Simulation summary

r2SCAN predicts that Ti3Ta2C4 in C2/m has a partial DOS of Ti 3d states at EF per eV and Ti atom of 0.37, a partial DOS of Ta 5d states at EF per eV and Ta atom of 0.52 and a partial DOS of C 2p states at EF per eV and C atom of 0.076.
r2SCAN+rVV10 predicts that Ba5Te4Se in Immm has a cV(298 K) of 0.193 J/g·K.
HSE06 gives Fr2RbAs in P63/mmc a theoretical energy gap of 0.1 eV.
r2SCAN+rVV10 gives Yb(OH)2Cl in P21/m a hole effective density of states (Nv) at 300 K of 1.3e+20 cm^-3 and a spacing between the uppermost valence band and the next one of like spin of 0.06 eV.
r2SCAN with spin–orbit coupling gives Sc3Ni8Pt in R3m, no. 160 a spin magnetization μ₀M of 0.12 T.
r2SCAN+rVV10 predicts that a-As50Sb20Te30 (remark: a learned potential made the glass; its conductivities tend to be high) has a κ_min (Cahill-Pohl, 300 K) of 0.30 W m-1 K-1, a Cahill minimum lattice thermal conductivity κ_min at high temperature of 0.30 W m-1 K-1, a longitudinal speed of sound of 2.52 km/s and a transverse sound speed cT of 1.38 km/s.
MACE-MPA-0+D3(BJ) (machine-learned potential) predicts that LaSbO4 in C2/c, no. 15 has a lowest optical phonon frequency at Γ (imaginary shown as negative) of 92.99 cm-1.
r2SCAN gives Sr2FeRh2 in C2/c, no. 15 a formation energy of -0.2 eV/atom.
PBEsol predicts that CoSb2-type IrN2 (under uniaxial strain of +2.4% in the [010] direction, other dimensions fixed) has a lowest optical phonon frequency at Γ (imaginary shown as negative) of 171.9 cm-1.
r2SCAN with spin–orbit coupling gives MnNbTe4 in P2/m, no. 10 a spin magnetization μ₀M of 0.29 T.
r2SCAN shifted to the HSE06 gap with spin–orbit coupling gives SrZnUO5 in C2/c, no. 15 a static refractive index n(0) of 1.94, a high-frequency dielectric constant ε∞ of 3.77, a refractive index n (λ = 589 nm) of 1.99, a static electronic birefringence of 0.065, a birefringence at 589 nm of 0.064 and an Abbe number Vd of 27.
HSE06 predicts that an Y_{Hf} center in HfZrO4 in Pc, no. 7 (atomically ordered alloy) (remark: the host may rearrange around Y_Hf(+1); shallow levels aren't counted) has a highest stable charge state of 1 e.
r2SCAN gives Sr3RhPd in P21/c, no. 14 a per-atom electron population of the occupied Rh(4d) states of 9.0, a barycentre of the filled part of the Rh 4d band referenced to the Fermi energy of -1.49 eV, a per-atom electron population of the occupied Pd(4d) states of 9.7 and a barycentre of the filled part of the Pd 4d band referenced to the Fermi energy of -2.50 eV.
r2SCAN+rVV10 predicts that CaLa2GeO6 in R-3 has a shear modulus of 57 GPa and a Young's modulus of 151 GPa.
r2SCAN+rVV10 gives C18H18CoN4O6 in P-1, no. 2 a hydrostatic pressure coefficient of the energy gap of -134 meV/GPa, a theoretical volume deformation potential of the band gap aV of 2.59 eV, a theoretical volume deformation potential of the minimum direct band gap of 2.68 eV, a log-log slope of magnetic moment versus volume of -0.02 and a bulk modulus B of 19.2 GPa.
RPBE gives chalcopyrite AgInTe2 (110) (remark: relaxed again to a volume 10% larger than its try's) an adsorption energy of atomic carbon at the GGA-RPBE level of 5.53 eV.
HSE06 with spin–orbit coupling predicts that electrons in Na3As-type Na3Sb has a largest ratio of power factor to scattering time at 300 K of 1.3 ×10¹⁰ W/(m K² s), a largest ratio of power factor to scattering time at 600 K of 3.5 ×10¹⁰ W/(m K² s) and a largest ratio of power factor to scattering time at 900 K of 6.4 ×10¹⁰ W/(m K² s).
r2SCAN+rVV10 predicts that CaZrBi in I4/mmm, no. 139 has a real dielectric function ε1(633 nm) of 4.3 and an imaginary permittivity ε″ at 633 nm of 7.4.
SevenNet-0 (machine-learned potential) predicts that Cu2Al2SO3 in Cm has a lowest optical phonon frequency at Γ (imaginary shown as negative) of 84.12 cm-1.
r2SCAN with HSE06 band edges predicts that a Va_{Zn} center in Cd3ZnO4 in Pmn21, no. 31 (at the chemical potential limit most favorable to the defect) (remark: further charges may be stable) has a formation energy ΔEf with the Fermi level at the center of the bandgap of 4.58 eV.
r2SCAN predicts that V2Pt9Au in P4/mmm, no. 123 has a Vzz at the V nucleus of -2.51 ×10²¹ V/m², a η of the EFG at V of 0.00, a magnitude of the V quadrupole coupling constant of 3.16 MHz and a V NQR frequency ν_NQR (highest line) of 0.677 MHz.
r2SCAN+rVV10 predicts that C11H18N8O3 in Pmn21, no. 31 has a theoretical Eg (direct) of 3.85 eV.
r2SCAN+rVV10 predicts that pyrite-type MnTe2 in Pa-3, no. 205 has a formation energy of -0.4 eV/atom. Experiment gives it a formation enthalpy of -123.4 kJ/mol (cubic, 298 K).
r2SCAN+rVV10 gives HfGeTe4 in Cmc21, no. 36 an intralayer electron effective mass of 0.36 mₑ, a density-of-states mass of conduction electrons of 0.67 mₑ, a Nc at 300 K of 1.4e+19 cm^-3, a ΔE to next CB of 0.00 eV, a mh of 0.46 mₑ and an in-plane hole effective mass of 0.44 mₑ.